Np2Ag3LiS6 in C2/m by DFT (r2SCAN) → minimum Np–S interatomic distance 2.57 Å, minimum Ag–S interatomic distance 2.58 Å, minimum Li–S interatomic distance 2.67 Å
CaSr4Si3 in I4/mcm by DFT (r2SCAN) → NN Si–Si separation 2.48 Å, minimum Sr–Si interatomic distance 3.21 Å, minimum Ca–Si interatomic distance 3.22 Å
Ba6Re2ON6 in R-3 by DFT (r2SCAN) → minimum Re–N interatomic distance 1.81 Å, minimum Ba–O interatomic distance 2.72 Å
ordered In0.5Al0.5Se in C2/m by r2SCAN+rVV10 → minimum Al–Se interatomic distance 2.37 Å, minimum In–Se interatomic distance 2.84 Å
SnGa3Ca4 in Pmm2 by DFT (r2SCAN) → NN Ga–Ga separation 2.57 Å, minimum Ga–Sn interatomic distance 2.74 Å, minimum Ca–Ga interatomic distance 3.16 Å, minimum Ca–Sn interatomic distance 3.23 Å
BaSi2-type strontium digermanide by DFT (r2SCAN) → NN Ge–Ge separation 2.53 Å, minimum Sr–Ge interatomic distance 3.24 Å
GaZn2Ba in R-3m by DFT (r2SCAN) → minimum Zn–Ga interatomic distance 2.59 Å, minimum Ba–Zn interatomic distance 3.48 Å
LiYMgCl6 in P-31c by DFT (r2SCAN) → minimum Mg–Cl interatomic distance 2.51 Å, minimum Y–Cl interatomic distance 2.64 Å, minimum Li–Cl interatomic distance 2.68 Å
C8H7NdO9 in P-1 by r2SCAN+rVV10 → minimum H–O interatomic distance 0.98 Å, minimum H–C interatomic distance 1.09 Å, minimum C–O interatomic distance 1.23 Å, minimum Nd–O interatomic distance 2.38 Å
MnKP in P4/nmm by r2SCAN+rVV10 → minimum Mn–P interatomic distance 2.49 Å, minimum K–P interatomic distance 3.26 Å
Pa3RbS6 in P2_1/m by r2SCAN+rVV10 → minimum Pa–S interatomic distance 2.71 Å, minimum Rb–S interatomic distance 3.28 Å
SnCoGe in F-43m by DFT (r2SCAN) → minimum Co–Ge interatomic distance 2.55 Å, minimum Co–Sn interatomic distance 2.55 Å
AlIn2Sc3 in P4/mmm by DFT (r2SCAN) → minimum Sc–Al interatomic distance 2.99 Å, minimum Sc–In interatomic distance 3.13 Å
NbPuO6 in R-3 by r2SCAN+U → minimum Nb–O interatomic distance 1.97 Å, minimum Pu–O interatomic distance 1.99 Å
NiSr2B10 in Pbam by DFT (r2SCAN) → NN B–B separation 1.72 Å, minimum Ni–B interatomic distance 2.10 Å, minimum Sr–B interatomic distance 2.92 Å
Ru4VTi3 in Pmmm by DFT (r2SCAN) → minimum Ti–Ru interatomic distance 2.61 Å, minimum V–Ru interatomic distance 2.62 Å
YbGa4Ge2 in I4cm by DFT (r2SCAN) → minimum Ga–Ge interatomic distance 2.45 Å, NN Ga–Ga separation 2.52 Å, minimum Yb–Ge interatomic distance 2.89 Å
Bi3InBa3 in Cmce by r2SCAN+rVV10 → minimum In–Bi interatomic distance 2.93 Å, minimum Ba–In interatomic distance 3.47 Å, minimum Ba–Bi interatomic distance 3.57 Å
lautarite (calcium iodate) by DFT (r2SCAN) → minimum I–O interatomic distance 1.80 Å, minimum Ca–O interatomic distance 2.35 Å
praseodymium oxyiodide in P4/nmm by r2SCAN+rVV10 → minimum Pr–O interatomic distance 2.37 Å, minimum Pr–I interatomic distance 3.46 Å
MgAgSn in I4/mmm by DFT (r2SCAN) → minimum Mg–Ag interatomic distance 2.83 Å, NN Sn–Sn separation 3.02 Å
Hg2ZnS3 in Cmc21 by DFT (r2SCAN) → minimum Zn–S interatomic distance 2.33 Å, minimum Hg–S interatomic distance 2.56 Å
Fr2YbBr4 in I4/mmm by r2SCAN+rVV10 → minimum Yb–Br interatomic distance 2.82 Å, minimum Fr–Br interatomic distance 3.63 Å
V2SnBr6 in C2/m by r2SCAN+U+rVV10 → minimum V–Br interatomic distance 2.65 Å, minimum Sn–Br interatomic distance 2.95 Å
CuK6F12 in R-3 by DFT (r2SCAN) → minimum Cu–F interatomic distance 1.91 Å, NN F–F separation 1.97 Å, minimum K–F interatomic distance 2.60 Å
Ta2Fe3Al in P63/mmc by DFT (r2SCAN) → NN Fe–Fe separation 2.35 Å, minimum Fe–Al interatomic distance 2.48 Å, minimum Ta–Al interatomic distance 2.85 Å
C4H7N8NaO3 in P-1 by r2SCAN+rVV10 → minimum O–H interatomic distance 0.97 Å, minimum N–H interatomic distance 1.02 Å, minimum C–O interatomic distance 1.25 Å, NN N–N separation 1.30 Å, minimum C–N interatomic distance 1.32 Å, minimum Na–O interatomic distance 2.33 Å
NiSbF in Pmmn by DFT (r2SCAN) → minimum Ni–F interatomic distance 1.94 Å, minimum Sb–F interatomic distance 2.12 Å
ZrCe2Cs3S6 in C2/m by r2SCAN+rVV10 → minimum Zr–S interatomic distance 2.64 Å, minimum Ce–S interatomic distance 2.87 Å, minimum Cs–S interatomic distance 3.41 Å
Li6PoO6 in R-3m by DFT (r2SCAN) → minimum Li–O interatomic distance 1.93 Å, minimum Po–O interatomic distance 2.05 Å
FeMgCuLaO6 in Pc by DFT (r2SCAN) → minimum Fe–O interatomic distance 1.81 Å, minimum Cu–O interatomic distance 1.91 Å, minimum Mg–O interatomic distance 2.09 Å, minimum La–O interatomic distance 2.32 Å
Ti6IrSn2 in P-62m by DFT (r2SCAN) → minimum Ti–Ir interatomic distance 2.53 Å, minimum Ti–Sn interatomic distance 2.87 Å